Computed values

r2SCAN predicts that Lu$_7$Ni$_8$Zn$_{14}$ (#225) has a volume of the unit cell of 1835 Å³ and a number of formula units Z of 4. r2SCAN gives TaIrGe (#216) a volume of the conventional unit cell (Z = 4) of 214.6 Å³ and a volume per atom of 17.89 Å³. HSE06 gives Fe$_3$Pt$_6$Mn$_2$Ni (#12) (remark: not the ground state; doubtful: the cell isn't fully relaxed) a unit cell volume (24 atoms) of 348.7 Å³. r2SCAN+rVV10 predicts that BeInAlSe4 (I-4) has a cell volume V of 333.9 Å³, a number of formula units Z of 2 and a volume per atom of 23.85 Å³. PBEsol gives CsRbNa$_2$SeS (#44) a cell volume V of 719.3 Å³ and a number of atoms in the cell of 24. r2SCAN+rVV10 gives NaS$_2$ (#122) a cell volume (48 atoms) of 1053 Å³. PBEsol gives zinc-blende CdS (F-43m) a unit cell volume of 198.4 Å³ and a number of atoms in the cell of 8. PBEsol gives V$_3$Al (#194) a volume of the unit cell (Z = 2) of 109.0 Å³.